compound & space group & case & functional & remark & result \\
\hline
4H-SiC & P63mc & F on C's site next to N on C's site & r2SCAN & - & charge-state transition level (0/2+) referenced to the VBM 1.79 eV; charge-state transition level (-/0) referenced to the VBM 2.53 eV \\
ordered CuAlTe0.5S1.5 & C2 & vacancy on the Te sublattice & HSE06 & - & charge-state transition level (0/2+) referenced to the VBM 0.58 eV; charge-state transition level (0/2+) under the CBM 1.80 eV; charge-state transition level (-/0) referenced to the VBM 1.90 eV; charge-state transition level (-/0) under the CBM 0.48 eV; charge-state transition level (2-/-) referenced to the VBM 2.00 eV; charge-state transition level (2-/-) under the CBM 0.38 eV \\
Si2N2O (disilicon dinitride oxide) & Cmc2_1 & complex of B substituting for Si and B substituting for Si & HSE06 & the host may rearrange around B_Si–B_Si(0) & charge-state transition level (-/0) referenced to the VBM 1.77 eV; charge-state transition level (-/0) under the CBM 4.84 eV \\
Bi2O3 & P-421c & O vacancy, site 8e at 0.18 0.21 0.55 & r2SCAN with HSE06 band edges & further charges may be stable & charge-state transition level (0/2+) referenced to the VBM 2.56 eV; charge-state transition level (0/2+) under the CBM 0.11 eV \\
K4(H2P2O7)2·H2O & C2/c & H vacancy, site 8f at 0.09 0.3 0.65 & r2SCAN with HSE06 band edges & further charges may be stable & charge-state transition level (-/0) referenced to the VBM 1.84 eV; charge-state transition level (-/0) under the CBM 5.27 eV \\
LiTbSe2 & R-3m & As substituting for Se & r2SCAN with HSE06 band edges & 4f levels left out & charge-state transition level (+/3+) referenced to the VBM 0.21 eV; charge-state transition level (+/3+) under the CBM 2.10 eV; charge-state transition level (-/0) referenced to the VBM 0.84 eV; charge-state transition level (-/0) under the CBM 1.47 eV \\
ordered CdGe0.5Si0.5As2 & I-4 & O substituting for As & r2SCAN+rVV10 with HSE06 band edges & - & charge-state transition level (0/+) referenced to the VBM 0.26 eV; charge-state transition level (0/+) under the CBM 0.75 eV; charge-state transition level (-/0) referenced to the VBM 0.39 eV; charge-state transition level (-/0) under the CBM 0.62 eV \\
MgHfN2 & I41/amd & O on N's site & r2SCAN with HSE06 band edges & further charges may be stable & charge-state transition level (0/+) referenced to the VBM 1.78 eV; charge-state transition level (0/+) under the CBM 0.00 eV \\
LiGaW2O8 & P2/c & F substituting for O, at (x, y, z) = (0.37, 0.38, 0.43), Wyckoff 4g & r2SCAN with HSE06 band edges & - & charge-state transition level (0/+) referenced to the VBM 3.69 eV; charge-state transition level (0/+) under the CBM 0.99 eV \\
BaGe2 & Pnma & Al on Ge's site, site 4c at 0.42 0.25 0.59 & r2SCAN with HSE06 band edges & - & charge-state transition level (-/0) referenced to the VBM 0.22 eV; charge-state transition level (-/0) under the CBM 0.78 eV \\
ordered MgBr0.5Cl1.5 & R-3m & O substituting for Br & r2SCAN+rVV10 with HSE06 band edges & - & charge-state transition level (0/+) referenced to the VBM 0.83 eV; charge-state transition level (0/+) under the CBM 5.69 eV; charge-state transition level (-/0) referenced to the VBM 1.97 eV; charge-state transition level (-/0) under the CBM 4.55 eV \\
cubic zinc monoselenide & - & Ta substituting for Zn & HSE06 & further charges may be stable & charge-state transition level (2+/3+) referenced to the VBM 0.47 eV; charge-state transition level (2+/3+) under the CBM 1.94 eV; charge-state transition level (+/2+) referenced to the VBM 0.88 eV; charge-state transition level (+/2+) under the CBM 1.53 eV \\